Simulation summary

YInV2O8 (space group I-4m2) by r2SCAN -> dimensionless Fröhlich coupling strength for electrons 3.71, polaron binding energy for electrons 235 meV, e⁻ polaron eff. mass 5.2 m_e, hole Fröhlich parameter αh 5.37, hole polaron binding energy 346 meV, average LO phonon energy 60 meV
AuInBi (space group P6_3mc) by PET-OMat-S (machine-learned potential) -> frequency of the lowest Γ-point optical mode (negative values denote imaginary frequencies) 20.10 cm⁻¹
Gd2Ti0.75Sn1.25O7 (space group Fd-3m), chemically disordered alloy by HSE06 -> computed band-gap energy 4.76 eV
IrSbAs (space group P2_1/c), As vacancy (V_As) by r2SCAN with HSE06 band edges (remark: further charges may be stable) -> acceptor ionization energy (0/−) 0.14 eV, (0/−) level's depth below the conduction band minimum 1.14 eV
CaFePN (space group P4/nmm), (100) surface plane, CaFePN-terminated, with CaFePN beneath by r2SCAN -> mean of the two principal surface stresses (tension positive) -0.2 N/m
K3SeO4F (space group P-43m), on the lattice of K3TeO4F by r2SCAN (remark: doubtful) -> hole effective mass (harmonic mean over directions) 6.162 m_e
Ba3Pt2ZrO9 (space group P6_3/mmc) by HSE06 -> computed smallest valence-to-conduction band separation at the same k-point 3.69 eV, computed Eg (with SOC) 3.51 eV, computed smallest same-k valence-to-conduction gap with SOC 3.59 eV
SrTeSe2 (space group Pmn21) by r2SCAN and r2SCAN+rVV10 -> refractive index for light polarized along the a axis 3.672, n (E ∥ b) 2.314, nc 3.260